PbMg2F6 in P-31m | r2SCAN+rVV10 | E_f: -3.41 eV atom⁻¹
GaRh₅Ba₅ in Amm2 | DFT (r2SCAN) | E_f: -0.30 eV atom⁻¹
rock-salt CdSe | DFT (PBE) | E_f: -0.48 eV atom⁻¹; vs experimental value: CdSe (α, P63mc): formation enthalpy = -147.1 kJ/mol, or -0.7623 eV/atom (298.15 K, third-law evaluation, Knudsen effusion vapour pressure)
Ca₃H₄Br₂ in I4/mmm | r2SCAN+rVV10 | E_f: -1.26 eV atom⁻¹